First-principles data

stannite copper zinc germanium selenide, +1.5% (110) biaxial strain
functional: r2SCAN
εzz (z normal to the (110) plane): -1.090 %

Li2LaAlO4 (I-42m), +0.8% biaxial strain in the (110) plane
functional: r2SCAN
εzz (z normal to the (110) plane): -0.701 %